r2SCAN+U+rVV10 run on CuGaC₂O₆ [C2, No. 5] finished: magnetic moment = 0.00 μB per formula unit
rMS-RPBEl run on Au₄Cr [I4/m, No. 87] (remark: other calculations of this phase find no net moment) finished: magnetic moment = 3.87 μB per formula unit